Computed values

Compound	Space group	Method	Result
ZnLiRbO<sub>2</sub>	I-4m2	r2SCAN	E above hull 0.0 meV per atom; crystal binding energy relative to isolated atoms 3.58 eV per atom; calculated density 4.51 g/cm³
Y2HgOsO8	Cmmm	r2SCAN	E above hull 44 meV per atom; crystal binding energy relative to isolated atoms 5.37 eV per atom; calculated density 6.91 g/cm³; formation enthalpy with spin-orbit coupling -2.073 eV per atom